First-principles data

Y2ZnIn2 [Amm2]
functional: r2SCAN meta-GGA
magnetic moment per atom: 0.1 μB/atom